Computed values

## face-centered cubic Ti
MEAM (force field) results
unit cell volume (4 atoms): 70.60 Å³
volume per atom: 17.65 Å³

## La4N2O3 (space group C2/m, no. 12)
SevenNet-l3i5 (machine-learned potential) results
unit cell volume (18 atoms): 345.8 Å³
volume per atom: 19.21 Å³

## alpha-TiNBr
r2SCAN+rVV10 results
unit cell volume (Z = 2): 109.4 Å³

## BaSr8 (space group C2/m, no. 12)
r2SCAN results
unit cell volume: 1020 Å³
number of formula units Z: 2

## HfS (space group I4_1md, no. 109)
r2SCAN results
unit cell volume: 136.9 Å³
number of atoms in the cell: 8

## ordered Al0.5Ga0.5Sb0.25As0.75 (space group Pmm2, no. 25)
r2SCAN-L results
unit cell volume: 195.1 Å³
number of atoms in the cell: 8
volume per atom: 24.39 Å³

## SrAgPdSi2 (space group I-4m2, no. 119)
PBEsol results
unit cell volume: 187.1 Å³
number of atoms in the cell: 10

## Cs2HfF6 (space group P-3m1, no. 164)
r2SCAN0 results
unit cell volume: 175.0 Å³
number of formula units Z: 1
volume per atom: 19.45 Å³